{"formula": "F7 Sr1 Ta1", "sg": "P2_1/m", "case": "(010) surface plane, thickness t = 10.8 Å", "xc": "DFT (LDA)", "computed VBM–CBM gap [eV]": 4.95}
{"formula": "Eu1 La1 Te4", "sg": "P4mm", "xc": "r²SCAN+rVV10", "plasma energy ħω_p [eV]": 4.09, "rms band velocity at the Fermi level [×10⁵ m/s]": 5.41, "product of electrical resistivity ρ and carrier mean free path λ [×10⁻¹⁶ Ω m²]": 24.3, "lowest plasma frequency ωp [eV]": 0.70, "maximum Drude plasma frequency [eV]": 4.98, "resistivity–mean free path product along the best axis [×10⁻¹⁶ Ω m²]": 16.8}